First-principles data

Task: estimate the DFT-HSE06 result for InGa6Sb7 (R3m).
Answer: calculated lowest direct bandgap 0.432 eV

Task: estimate the DFT-r2SCAN result for Mg3ZnN2O (P4/mmm).
Answer: calculated lowest direct bandgap 0.733 eV

Task: estimate the DD-RSH-CAM result for BaMgSeSO8 (R3) (under 5 GPa pressure).
Answer: calculated lowest direct bandgap 9.364 eV

Task: estimate the GW (G0W0@PBEsol) result for ordered Ga0.75Al0.25P0.25As0.75 (P3m1) (+2% equibiaxial strain in (10-10)).
Answer: calculated lowest direct bandgap 1.394 eV

Q: What does PBEsol+SOC give for MnSiO3 (R-3) (+1.6% equibiaxial strain in (0001))?
A: The calculated lowest direct bandgap is 2.293 eV.

Task: estimate the mTASK result for AgAlS2 (Pna21) (at 2 GPa).
Answer: calculated lowest direct bandgap 4.157 eV
When AgAlS2 (chalcopyrite, I-42d) at ambient pressure is measured, the band gap is 3.13 eV.

Task: estimate the DD-r²SCANH result for In2HfCl2Br4 (C2/m).
Answer: calculated lowest direct bandgap 4.416 eV

Task: estimate the DFT-r2SCAN result for ordered Ga0.5Al0.5N (Pmm2).
Answer: calculated lowest direct bandgap 3.084 eV